Calculated properties

Formula, Symmetry, Theory, Remark, Result, experiment
SrF2, "P4/nmm, no. 129", HSE, -, calculated minimum direct band gap 8.76 eV, -
Al2MgCsF9, "C2/c, no. 15", r²SCAN, -, calculated minimum direct band gap 8.30 eV, -
AuF, "Pnma, no. 62", HSE, -, "calculated minimum direct band gap 0.50 eV; calculated SOC-corrected band gap 0.29 eV; calculated direct gap E_g,dir with spin-orbit coupling included 0.57 eV", -
Sr3GeN3, "R-3, no. 148", HSE, -, calculated minimum direct band gap 1.17 eV, -
Sr4GaTaO8, Cmmm, r²SCAN, -, calculated minimum direct band gap 4.36 eV; calculated SOC-corrected band gap 4.10 eV, -
Ga8Ra8O19, "C2/m, no. 12", HSE, -, calculated minimum direct band gap 2.65 eV; calculated SOC-corrected band gap 2.38 eV; density ρ 7.61 g/cc; decomposition energy (negative if stable) 169 meV atom⁻¹, -
Cu2S, "I4132, no. 214", HSE, -, calculated minimum direct band gap 0.90 eV, "Cu2S (γ (chalcocite), P21/c): smallest direct gap = 1.83 eV (film, 300 K, transmission and reflection)"
InAgRb2Br6, "P21/c, no. 14", HSE, -, calculated minimum direct band gap 1.96 eV; calculated SOC-corrected band gap 1.94 eV, -
ThCe2Ca3As6, "C2/m, no. 12", r2SCAN+rVV10, -, calculated minimum direct band gap 0.74 eV; calculated SOC-corrected band gap 0.62 eV, -
U2YK3S6, "C2/m, no. 12", HSE, -, calculated minimum direct band gap 0.72 eV, -
Mg2(SO4)S, P21/c, r2SCAN+rVV10, -, calculated minimum direct band gap 4.54 eV, -
AlAsS4, "P222, no. 16", HSE, -, calculated minimum direct band gap 3.07 eV; calculated SOC-corrected band gap 2.97 eV, -
C30H24N4, "P-1, no. 2", HSE, -, calculated minimum direct band gap 1.10 eV; calculated SOC-corrected band gap 1.10 eV, -
YSnF7, P21, GW (G₀W₀@r2SCAN), -, "calculated minimum direct band gap 9.89 eV; Z_VBM 0.80; spectral weight of the quasiparticle peak at the CBM 0.87; calculated SOC-corrected band gap 9.89 eV; calculated direct gap E_g,dir with spin-orbit coupling included 9.89 eV", -
Pa2LiRb2Se6, "C2/m, no. 12", HSE, -, calculated minimum direct band gap 1.07 eV, -
HgZnSe2, I-42d, HSE, -, calculated minimum direct band gap 0.96 eV, -
Ca3AsP, "C2/c, no. 15", HSE, -, calculated minimum direct band gap 1.80 eV; calculated SOC-corrected band gap 1.79 eV, -
C12H16Cd5Cl2N28O2, "P-1, no. 2", HSE, -, calculated minimum direct band gap 4.59 eV; calculated SOC-corrected band gap 4.57 eV, -
Ho2PbS4, "Pnma, no. 62", HSE, 4f levels left out, calculated minimum direct band gap 3.18 eV, -
CuKPO4, "Pbca, no. 61", HSE, -, calculated minimum direct band gap 3.99 eV, -
CaNi3C4O12, "R32, no. 155", r2SCAN+U, -, calculated minimum direct band gap 3.98 eV, -
ZrS2Cl2, "C2/m, no. 12", HSE, -, calculated minimum direct band gap 2.33 eV; calculated SOC-corrected band gap 2.33 eV, -
AuLaSe2, "Pbcm, no. 57", HSE, -, "calculated minimum direct band gap 1.97 eV; calculated SOC-corrected band gap 1.77 eV; calculated direct gap E_g,dir with spin-orbit coupling included 1.93 eV", -
Ac2Pb2O7, "Fd-3m, no. 227", r²SCAN, -, calculated minimum direct band gap 1.11 eV; calculated SOC-corrected band gap 1.09 eV, -
MnZnF4, "Pnc2, no. 30", HSE, -, calculated minimum direct band gap 4.61 eV, -
NaLiHgBr4, Imma, HSE, -, "calculated minimum direct band gap 2.91 eV; calculated SOC-corrected band gap 2.76 eV; calculated direct gap E_g,dir with spin-orbit coupling included 2.76 eV", -
Mg4Si2O7F2, "Imm2, no. 44", r2SCAN+rVV10, -, calculated minimum direct band gap 5.40 eV, -
Pb2VO2(SeO3)2Cl, P21, revTPSS, -, calculated minimum direct band gap 1.54 eV, -
Ta3CsO8, "R-3c, no. 167", HSE, -, calculated minimum direct band gap 4.95 eV; calculated SOC-corrected band gap 4.80 eV; density ρ 5.73 g/cc; decomposition energy (negative if stable) 56 meV atom⁻¹, -
CuCaSrF6, "C2/c, no. 15", r2SCAN+U, -, calculated minimum direct band gap 2.85 eV, -
ScCeSe3, "Cmcm, no. 63", HSE, -, calculated minimum direct band gap 1.49 eV, -
zeta-Nb2O5, -, HSE, -, calculated minimum direct band gap 4.22 eV, "Nb2O5 (orthorhombic, Pbam): band gap = 3.5 eV"